Calculated properties

| formula | space group | method | result |
|---|---|---|---|
| half-Heusler ZrRhSb | - | r2SCAN meta-GGA | cell volume 249.6 Å³; number of atoms in the cell 12 |
| Na3TlBr6 | P2_1/c, #14 | r2SCAN+rVV10 | cell volume (Z = 2) 564.8 Å³ |
| Ta3NbRu2 | Amm2, #38 | HSE06 hybrid DFT | cell volume (12 atoms) 196.6 Å³ |
| β-Nb2N | P-31m | DFT (PBE) | cell volume (9 atoms) 123.8 Å³; volume per atom 13.76 Å³ |